Compound  Symmetry  Theory  Result
BaY3Pd  Pm-3m  WC  unit-cell volume 168.8 Å³; number of formula units Z 1
GeClBr  C2/m  r²SCAN+rVV10  unit-cell volume 347.4 Å³; number of formula units Z 4
Na6Pb3P4S16  R3m  r2SCAN  unit-cell volume (hexagonal axes) 2041 Å³; number of formula units Z 3
niccolite (NiAs)  -  PBEsol  unit-cell volume (4 atoms) 55.54 Å³; volume per atom 13.89 Å³
AuTl8  I4/mmm  PBEsol  unit-cell volume 494.3 Å³; number of atoms in the cell 18
Ba2ZrSnO6  Fm-3m  PBEsol  unit-cell volume 571.0 Å³; number of formula units Z 4
CrWMo2C2N2  P-3m1  PBEsol  unit-cell volume (Z = 2) 152.7 Å³
Fe3SbO6  P1  r²SCAN+U  unit-cell volume (10 atoms) 110.9 Å³